Q: What does DFT-r2SCAN give for Pu-site Y (YPu) in C15 PuIr$_2$ (1 in 8)?
A: The electronic density of states near the Fermi level (within about 0.4 eV) is 1.355 states/eV per atom, the spin polarization near E$_F$ is 61.34 %, the cell spin magnetic moment is 33.54 Bohr magnetons and the largest local magnetic moment (spin contribution) is 4.995 Bohr magnetons.